Computed values

crystal & space group & case & functional & remark & result \\
\hline
BaAu$_{2}$Te$_{2}$ & I4/mmm & - & TM & - & ΔE$_{f}$ -0.61 eV atom⁻¹ \\
Ta11RuSi24 & C2 & (010) surface & DFT-PBEsol & - & γ$_{surf}$ 2.40 J/m^2 \\
HfTeO5 & C2/c & at 300 K & DFT-r2SCAN & - & lattice heat conductivity 13 W/m·K; monoisotopic lattice thermal conductivity 13 W/m·K; phonon thermal conductivity for a grain size of 100 nm 8.3 W/m·K; lattice thermal diffusivity 5.1 mm²/s; C$_{V}$ per unit volume 2.44 MJ/(m³ K); specific-heat-weighted anharmonic phonon linewidth in percent of frequency 1.5 \\
Mg$_{4}$ZnS$_{2}$Se$_{3}$ & Imm2 & +0.75% biaxial strain in the (001) plane & DFT-r2SCAN & - & computed band gap 3.19 eV \\
KYCl$_{4}$ & P2/c & - & r2SCAN+rVV10 & - & principal EFG component V$_{zz}$ at the K site -0.80 ×10²¹ V/m²; (V$_{xx}$ − V$_{yy}$)/V$_{zz}$ at the K site 0.89; K NQCC (absolute value) 1.17 MHz; max. NQR freq. (K) 0.659 MHz; principal EFG component V$_{zz}$ at the Y site 4.56 ×10²¹ V/m²; (V$_{xx}$ − V$_{yy}$)/V$_{zz}$ at the Y site 0.79 \\
MgPdF$_{6}$ & P-31c & at 600 K & DFT-r2SCAN & - & median phonon mean free path for heat conduction 13 nm; median group velocity v$_{g}$ of the heat carriers 2.5 km/s; τ$_{median}$ of heat-conducting phonons 5.1 ps \\
Ti3Pd4Sn2 & P-3m1 & - & DFT-r2SCAN & - & ω$_{p}$ 2.53 eV; root-mean-square Fermi velocity 3.12 ×10⁵ m/s; resistivity–mean free path product (ρλ) 25.2 ×10⁻¹⁶ Ω m²; lowest plasma frequency ω$_{p}$ 1.83 eV; ω$_{p}$,max 2.82 eV; ρ$_{0λ}$ along the best axis 20.9 ×10⁻¹⁶ Ω m² \\
CsNaPaCl6 & P-31c & - & r2SCAN+rVV10 & - & ΔE$_{hull}$ 40 meV per atom; cohesion energy 4.14 eV atom⁻¹; crystallographic density D$_{x}$ 3.06 g/cm³; energy of formation including the spin-orbit interaction -2.291 eV atom⁻¹ \\
La3Ni2Si3 & Cmcm & (001) surface, 7.6 Å film & N12 & - & density of states within about 0.2 eV of the Fermi energy 1.335 states/eV per atom \\
BaAu$_{2}$Ga$_{2}$ & I4/mmm & +2.25% uniaxial strain along [001], other dimensions held & PET-OMat-S (machine-learned potential) & - & lowest zone-center optical phonon frequency (negative if imaginary) 50.34 cm^-1 \\
SrAg$_{2}$Ge$_{2}$ & I4/mmm & mobile electrons & r2SCAN + spin-orbit coupling & The undoped crystal's own electrons and holes change the coefficient by 10 μV/K or more up to 10²¹ per cm³ at 300 K, up to 10²¹ at 600 K and up to 10²¹ at 900 K, and the second set's often at heavier doping and lower temperature too. Those values, of which some even have their sign reversed, hang on the overlap, and on giving electrons and holes the same relaxation time. r2SCAN can close a real gap & Seebeck coefficient at 600 K and a carrier concentration of 1e+18 cm⁻³ 3 uV/K; Seebeck coefficient at 600 K and a carrier concentration of 1e+19 cm⁻³ 3 uV/K; Seebeck coefficient at 600 K and a carrier concentration of 1e+20 cm⁻³ 3 uV/K; Seebeck coefficient at 600 K and a carrier concentration of 1e+21 cm⁻³ 3 uV/K \\
Sc$_{2}$CuAuC & P4/mmm & - & DFT-r2SCAN & - & unscreened free-carrier plasma energy ħω_p 5.04 eV; smallest eigenvalue of the unscreened plasma frequency tensor 4.86 eV; lowest bulk plasmon energy 12.90 eV; α$_{s}$ (opaque sample) 45 %; daylight transmission at 10 nm thickness 31 %; width of the hyperbolic frequency range 0.00 eV \\